First-principles data

ordered CsMg0.5Cd0.5Br3 (No. 225) was studied in r2SCAN with spin-orbit coupling, where its split-off energy of the valence edge in r2SCAN equals 0.286 eV, its spin splitting at the valence edge in r2SCAN equals 0.000 meV, its Rashba coefficient of the valence edge in r2SCAN equals 0.00 eV Å, its spin splitting at the conduction edge in r2SCAN equals 0.000 meV and its Rashba coefficient of the conduction edge in r2SCAN equals 0.00 eV Å. chalcopyrite CuGaTe2 was studied in r2SCAN with spin-orbit coupling, where its split-off energy of the valence edge in r2SCAN equals 0.560 eV, its spin splitting at the valence edge in r2SCAN equals 1 meV, its Rashba coefficient of the valence edge in r2SCAN equals 0.10 eV Å, its share of the valence edge's spins on one axis in r2SCAN equals 50 % and its spin splitting at the conduction edge in r2SCAN equals 0.000 meV. LiZnSb (F-43m) was studied in r2SCAN with spin-orbit coupling, where its split-off energy of the valence edge in r2SCAN equals 0.662 eV, its spin splitting at the valence edge in r2SCAN equals 0.000 meV, its spin splitting at the conduction edge in r2SCAN equals 3 meV, its Rashba coefficient of the conduction edge in r2SCAN equals 0.39 eV Å and its share of the conduction edge's spins on one axis in r2SCAN equals 50 %. Within r2SCAN with spin-orbit coupling, Ba2RuH6 (No. 225) is found to have a split-off energy of the valence edge in r2SCAN of 0.091 eV, a spin splitting at the valence edge in r2SCAN of 0.000 meV, a Rashba coefficient of the valence edge in r2SCAN of 0.00 eV Å, a spin splitting at the conduction edge in r2SCAN of 0.000 meV and a Rashba coefficient of the conduction edge in r2SCAN of 0.00 eV Å. Within r2SCAN with spin-orbit coupling, CuZn2AlSe4 (No. 82) is found to have a split-off energy of the valence edge in r2SCAN of 0.141 eV, a spin splitting at the valence edge in r2SCAN of 0.000 meV, a Rashba coefficient of the valence edge in r2SCAN of 0.05 eV Å, a spin splitting at the conduction edge in r2SCAN of 0.000 meV and a Rashba coefficient of the conduction edge in r2SCAN of 0.02 eV Å.